DFT results

[r2SCAN+rVV10] SrSnBi (Cm): hull distance = 65 meV per atom, E_coh per atom = 3.27 eV per atom, density of states at the Fermi level = 0.23 per eV per atom, bare electronic specific heat coefficient γ = 1.65 mJ/(mol K²), mass density = 6.87 g/cm^3, formation energy with SOC = -0.615 eV per atom
[r2SCAN meta-GGA] CaNbIr2Al (I-4m2): hull distance = 8 meV per atom, E_coh per atom = 5.98 eV per atom, density of states at the Fermi level = 0.75 per eV per atom, bare electronic specific heat coefficient γ = 8.80 mJ/(mol K²), mass density = 9.39 g/cm^3, formation energy with SOC = -0.707 eV per atom
[r2SCAN meta-GGA] CaMgPdAg (F-43m): hull distance = 101 meV per atom, E_coh per atom = 3.10 eV per atom, density of states at the Fermi level = 0.38 per eV per atom, bare electronic specific heat coefficient γ = 3.56 mJ/(mol K²), mass density = 5.76 g/cm^3
[r2SCAN meta-GGA] Tl2Mn2SnS6 (C2/m): hull distance = 27 meV per atom, E_coh per atom = 3.54 eV per atom, density of states at the Fermi level = 0.35 per eV per atom, bare electronic specific heat coefficient γ = 8.9 mJ/(mol K²), mass density = 5.35 g/cm^3, formation energy with SOC = -0.642 eV per atom
[r2SCAN meta-GGA] YZrCo2Zn (Imm2): hull distance = 115 meV per atom, E_coh per atom = 4.34 eV per atom, density of states at the Fermi level = 0.56 per eV per atom, bare electronic specific heat coefficient γ = 6.55 mJ/(mol K²), mass density = 7.09 g/cm^3
[r2SCAN meta-GGA] Mg2Co3Ga (R-3m): hull distance = 0.0 meV per atom, E_coh per atom = 3.55 eV per atom, density of states at the Fermi level = 0.31 per eV per atom, bare electronic specific heat coefficient γ = 4.38 mJ/(mol K²), mass density = 5.86 g/cm^3
[r2SCAN meta-GGA] NdGa2 (P6/mmm): hull distance = 0.0 meV per atom, density of states at the Fermi level = 0.40 per eV per atom, bare electronic specific heat coefficient γ = 2.82 mJ/(mol K²), mass density = 6.99 g/cm^3; vs expt.: Sommerfeld coefficient 150 mJ/(mol K²)
[r2SCAN meta-GGA] Yb2O2Se (P-3m1): hull distance = 0.0 meV per atom, E_coh per atom = 5.44 eV per atom, density of states at the Fermi level = 0.94 per eV per atom, bare electronic specific heat coefficient γ = 11.05 mJ/(mol K²), mass density = 9.13 g/cm^3, formation energy with SOC = -3.037 eV per atom
[r2SCAN meta-GGA] Mg2PdAu4 (I4/mmm): hull distance = 51 meV per atom, E_coh per atom = 3.49 eV per atom, density of states at the Fermi level = 0.27 per eV per atom, bare electronic specific heat coefficient γ = 4.34 mJ/(mol K²), mass density = 12.27 g/cm^3, formation energy with SOC = -0.472 eV per atom
[r2SCAN meta-GGA] Sr2RhAuN (P4/mmm): hull distance = 0.0 meV per atom, E_coh per atom = 4.20 eV per atom, density of states at the Fermi level = 0.39 per eV per atom, bare electronic specific heat coefficient γ = 4.60 mJ/(mol K²), mass density = 7.41 g/cm^3, formation energy with SOC = -0.741 eV per atom
[r2SCAN meta-GGA] Ce3Y2PuS6 (C2/m): hull distance = 7 meV per atom, E_coh per atom = 5.73 eV per atom, density of states at the Fermi level = 0.63 per eV per atom, bare electronic specific heat coefficient γ = 17.9 mJ/(mol K²), mass density = 6.24 g/cm^3
[r2SCAN meta-GGA] Mg5Ag3 (I4/mmm): hull distance = 21 meV per atom, E_coh per atom = 2.30 eV per atom, density of states at the Fermi level = 0.24 per eV per atom, bare electronic specific heat coefficient γ = 4.64 mJ/(mol K²), mass density = 4.90 g/cm^3
[r2SCAN meta-GGA] YTi2Ga4 (I4/mmm): hull distance = 24 meV per atom, E_coh per atom = 4.16 eV per atom, density of states at the Fermi level = 0.51 per eV per atom, bare electronic specific heat coefficient γ = 8.47 mJ/(mol K²), mass density = 6.22 g/cm^3
[r2SCAN meta-GGA] Ba3Ni2Al2 (Pbcm): hull distance = 300 meV per atom, E_coh per atom = 3.32 eV per atom, density of states at the Fermi level = 0.72 per eV per atom, bare electronic specific heat coefficient γ = 11.97 mJ/(mol K²), mass density = 5.06 g/cm^3
[r2SCAN meta-GGA] Ta12O29 (C2/m): hull distance = 19 meV per atom, E_coh per atom = 7.38 eV per atom, density of states at the Fermi level = 0.22 per eV per atom, bare electronic specific heat coefficient γ = 20.9 mJ/(mol K²), mass density = 7.65 g/cm^3, formation energy with SOC = -3.037 eV per atom
[r2SCAN meta-GGA] Ta2C (P-31m): hull distance = 61 meV per atom, E_coh per atom = 8.48 eV per atom, density of states at the Fermi level = 0.32 per eV per atom, bare electronic specific heat coefficient γ = 2.25 mJ/(mol K²), mass density = 15.01 g/cm^3, formation energy with SOC = -0.648 eV per atom; vs expt.: Ta2C (P-3m1): formation enthalpy -0.6823 eV/atom (298 K); Ta2C (hexagonal): cohesive energy 8.58 eV per atom (atomization energy from thermochemical data at 298 K), density 15 g/cm³ (theoretical (fully dense))
[r2SCAN meta-GGA] MgPt3Sn5 (C2/c): hull distance = 0.0 meV per atom, E_coh per atom = 4.47 eV per atom, density of states at the Fermi level = 0.33 per eV per atom, bare electronic specific heat coefficient γ = 6.93 mJ/(mol K²), mass density = 10.16 g/cm^3, formation energy with SOC = -0.554 eV per atom
[r2SCAN meta-GGA] Ag5Al7 (Pm): hull distance = 43 meV per atom, E_coh per atom = 3.28 eV per atom, density of states at the Fermi level = 0.30 per eV per atom, bare electronic specific heat coefficient γ = 8.5 mJ/(mol K²), mass density = 6.14 g/cm^3
[r2SCAN meta-GGA] TiNiRuRh (Pmmm): hull distance = 83 meV per atom, E_coh per atom = 5.72 eV per atom, density of states at the Fermi level = 0.89 per eV per atom, bare electronic specific heat coefficient γ = 8.44 mJ/(mol K²), mass density = 9.82 g/cm^3
[r2SCAN meta-GGA] LaNi3AuGa (P2/m): hull distance = 34 meV per atom, E_coh per atom = 4.50 eV per atom, density of states at the Fermi level = 0.60 per eV per atom, bare electronic specific heat coefficient γ = 8.52 mJ/(mol K²), mass density = 10.05 g/cm^3, formation energy with SOC = -0.486 eV per atom
[r2SCAN meta-GGA] Au6Sn2Ge (C2/m): hull distance = 110 meV per atom, E_coh per atom = 3.39 eV per atom, density of states at the Fermi level = 0.35 per eV per atom, bare electronic specific heat coefficient γ = 7.38 mJ/(mol K²), mass density = 13.04 g/cm^3, formation energy with SOC = 0.056 eV per atom
[r2SCAN meta-GGA] Ti5FeRu4 (P4/mmm): hull distance = 4 meV per atom, E_coh per atom = 6.04 eV per atom, density of states at the Fermi level = 0.26 per eV per atom, bare electronic specific heat coefficient γ = 6.2 mJ/(mol K²), mass density = 8.20 g/cm^3
[r2SCAN meta-GGA] La5Ir2Cu (I4/mcm): hull distance = 63 meV per atom, E_coh per atom = 5.22 eV per atom, density of states at the Fermi level = 1.13 per eV per atom, bare electronic specific heat coefficient γ = 21.28 mJ/(mol K²), mass density = 8.52 g/cm^3, formation energy with SOC = -0.490 eV per atom
[r2SCAN meta-GGA] Cr3SnN (P-4m2): hull distance = 103 meV per atom, E_coh per atom = 3.94 eV per atom, density of states at the Fermi level = 0.55 per eV per atom, bare electronic specific heat coefficient γ = 6.55 mJ/(mol K²), mass density = 6.92 g/cm^3, formation energy with SOC = -0.242 eV per atom
[r2SCAN meta-GGA] SrCu3Ga2 (P6/mmm): hull distance = 84 meV per atom, E_coh per atom = 3.41 eV per atom, density of states at the Fermi level = 0.51 per eV per atom, bare electronic specific heat coefficient γ = 7.20 mJ/(mol K²), mass density = 6.80 g/cm^3
[r2SCAN meta-GGA] SrZnSi2 (Pnma): hull distance = 50 meV per atom, E_coh per atom = 3.51 eV per atom, density of states at the Fermi level = 0.13 per eV per atom, bare electronic specific heat coefficient γ = 1.20 mJ/(mol K²), mass density = 4.23 g/cm^3
[r2SCAN meta-GGA] Fe2AsSe3 (Pm): hull distance = 85 meV per atom, E_coh per atom = 3.55 eV per atom, density of states at the Fermi level = 0.06 per eV per atom, bare electronic specific heat coefficient γ = 0.90 mJ/(mol K²), mass density = 7.12 g/cm^3
[r2SCAN meta-GGA] Cu3Ag2Ga8 (P2/m): hull distance = 84 meV per atom, E_coh per atom = 3.07 eV per atom, density of states at the Fermi level = 0.30 per eV per atom, bare electronic specific heat coefficient γ = 9.2 mJ/(mol K²), mass density = 7.46 g/cm^3
[r2SCAN+rVV10] BaInAs (Pnma): hull distance = 0.0 meV per atom, E_coh per atom = 3.66 eV per atom, density of states at the Fermi level = 0.08 per eV per atom, bare electronic specific heat coefficient γ = 0.54 mJ/(mol K²), mass density = 5.73 g/cm^3
[r2SCAN meta-GGA] Sc4Ga2Al5 (P2/m): hull distance = 103 meV per atom, E_coh per atom = 4.10 eV per atom, density of states at the Fermi level = 0.52 per eV per atom, bare electronic specific heat coefficient γ = 13.4 mJ/(mol K²), mass density = 3.70 g/cm^3
[r2SCAN meta-GGA] Nd3Co3Ga (Cmcm): hull distance = 62 meV per atom, density of states at the Fermi level = 0.69 per eV per atom, bare electronic specific heat coefficient γ = 11.41 mJ/(mol K²), mass density = 7.72 g/cm^3, net non-4f magnetic moment = 0.00 μB per formula unit
[r2SCAN meta-GGA] Ba6Au3Sn (P21/m): hull distance = 65 meV per atom, E_coh per atom = 3.23 eV per atom, density of states at the Fermi level = 0.68 per eV per atom, bare electronic specific heat coefficient γ = 16.1 mJ/(mol K²), mass density = 5.94 g/cm^3, formation energy with SOC = -0.648 eV per atom